First-principles data

IrPtAg (P4/nmm) by r2SCAN => interband imaginary permittivity ε″ at 0.5 eV 137, interband imaginary permittivity ε″ at 0.75 eV 91, interband imaginary permittivity ε″ at 1 eV 75, interband imaginary permittivity ε″ at 1.25 eV 62, interband imaginary permittivity ε″ at 1.5 eV 42, interband imaginary permittivity ε″ at 2 eV 28
Ti₂AuAl (P4/mmm, tetragonal) by r2SCAN => interband imaginary permittivity ε″ at 3 eV 13, interband imaginary permittivity ε″ at 5 eV 8.0
VAl (Cmmm, orthorhombic) by r2SCAN => interband imaginary permittivity ε″ at 0.5 eV 26, interband imaginary permittivity ε″ at 0.75 eV 29, interband imaginary permittivity ε″ at 1 eV 21, interband imaginary permittivity ε″ at 1.25 eV 23, interband imaginary permittivity ε″ at 1.5 eV 22, interband imaginary permittivity ε″ at 2 eV 24
LaIn2 (Fd-3m) by r2SCAN => interband imaginary permittivity ε″ at 0.5 eV 39, interband imaginary permittivity ε″ at 0.75 eV 58, interband imaginary permittivity ε″ at 1 eV 61, interband imaginary permittivity ε″ at 1.25 eV 44, interband imaginary permittivity ε″ at 1.5 eV 24, interband imaginary permittivity ε″ at 2 eV 28
Zr₇Rh₂Pt₂ (Imm2, orthorhombic) by r2SCAN => interband imaginary permittivity ε″ at 0.5 eV 105, interband imaginary permittivity ε″ at 0.75 eV 62, interband imaginary permittivity ε″ at 1 eV 44, interband imaginary permittivity ε″ at 1.25 eV 38, interband imaginary permittivity ε″ at 1.5 eV 29, interband imaginary permittivity ε″ at 2 eV 21
SrZnGa₂Si (Imm2, orthorhombic) by r2SCAN => interband imaginary permittivity ε″ at 3 eV 22, interband imaginary permittivity ε″ at 5 eV 6.3
BaMn2Al9 (P6/mmm) by r2SCAN => interband imaginary permittivity ε″ at 3 eV 17, interband imaginary permittivity ε″ at 5 eV 8.0
YScMg₁₄ (P4/mmm, tetragonal) by r2SCAN => interband imaginary permittivity ε″ at 0.5 eV 79, interband imaginary permittivity ε″ at 0.75 eV 82, interband imaginary permittivity ε″ at 1 eV 72, interband imaginary permittivity ε″ at 1.25 eV 40, interband imaginary permittivity ε″ at 1.5 eV 33, interband imaginary permittivity ε″ at 2 eV 17